r2SCAN+rVV10 run on HgPuI2 (R3m) finished: μ_0M_s = 0.47 T, Fermi-level spin polarization = 100 %
GGA-PBEsol run on AsBiRb2Sn2 (P3m1, #156) finished: average volume per atom = 36.3 A^3/atom
r²SCAN run on In3Mg6Pt (Pnnm, #58) finished: average Bader volume per Mg atom = 8.2 Å³, average Bader volume per Pt atom = 49.4 Å³, average Bader volume per In atom = 40.5 Å³
HSE run on Sr2AgZn (P4/mmm), (110) surface, 8.2 Å film (remark: doubtful) finished: mean density of states in a window of roughly ±0.2 eV centred on EF = 0.637 states/eV per atom
BLYP run on HfOTiZr (Immm, #71) finished: formation enthalpy = -1.43 eV per atom
r²SCAN run on GaLaO8P2 (P-3, #147) finished: wavenumber of the highest-lying longitudinal polar phonon = 1168 cm⁻¹
r²SCAN run on Ag5AuSn (C2/c) finished: n(Ag 4d) per atom summed over filled states = 9.9, normalized first moment of the occupied Ag 4d projected density of states about EF = -4.89 eV, n(Au 5d) per atom summed over filled states = 9.8, normalized first moment of the occupied Au 5d projected density of states about EF = -4.15 eV, n(Sn 5s) per atom summed over filled states = 1.7, normalized first moment of the occupied Sn 5s projected density of states about EF = -7.34 eV
r²SCAN run on AlCr3Pd12 (P4/mmm, #123) finished: maximum spin moment within an atomic sphere = 3.45 μB
TM run on HNbSSe (R3m, #160), -3% uniaxial strain along [11-20] (remark: doubtful) finished: CBM effective mass = 0.66 m_e
r²SCAN run on O14Tl3V5 (P31m, #157) finished: average Bader volume per Tl atom = 27.9 Å³, average Bader volume per V atom = 7.3 Å³, average Bader volume per O atom = 15.5 Å³
r2SCAN+SOC run on Pt5Rh2 (C2/m, #12) finished: anisotropy constant K = 3.82 MJ/m³, magnetocrystalline energy = 1.2 meV per magnetic atom, magnetic anisotropy field HK = 22 T, dimensionless magnetic hardness (κ) = 5.10, upper limit of the energy product = 37 kJ/m³, spin-only magnetisation = 0.43 T
r²SCAN run on LiYb(CN2)2 (Pbcn) finished: net spin moment = 0.12 Bohr magnetons per atom
r2SCAN+SOC run on InSbSe (Pm, #6) (remark: The undoped crystal's own electrons and holes change the coefficient by 10 μV/K or more up to 10¹⁸ per cm³ at 900 K, and the second set's often at heavier doping and lower temperature too. Those values hang on the gap, and on giving electrons and holes the same relaxation time. r2SCAN usually makes a gap too narrow. HSE06 gives these bands a gap of 1.30 eV) finished: σ/τ (undoped, best-conducting axis, 600 K) = 0.00025 ×10¹⁸ per Ω m s, σ/τ (undoped, best-conducting axis, 900 K) = 0.013 ×10¹⁸ per Ω m s, intrinsic conductivity per relaxation time σ/τ at 600 K along the second most conductive axis = 0.00020 ×10¹⁸ per Ω m s, intrinsic conductivity per relaxation time σ/τ at 900 K along the second most conductive axis = 0.010 ×10¹⁸ per Ω m s, lowest principal conductivity over scattering time at 600 K without doping = 0.00011 ×10¹⁸ per Ω m s, lowest principal conductivity over scattering time at 900 K without doping = 0.0060 ×10¹⁸ per Ω m s
r²SCAN run on GaYZn11 (C2/m, #12) finished: DOS(EF) = 0.22 per eV per atom
PET-OMAD-S (machine-learned potential) run on CdIn2SnAs4 (I-42m) finished: average volume per atom = 28.2 A^3/atom
MACE-MPA-0 (machine-learned potential) run on LiIBr2 (P63/mmc) finished: G_VRH = 7.54 GPa, VRH-averaged elastic modulus E = 20.36 GPa, elastic stiffness c11 = 26.08 GPa, elastic stiffness c12 = 14.01 GPa, elastic stiffness c13 = 14.83 GPa, elastic stiffness c33 = 93.15 GPa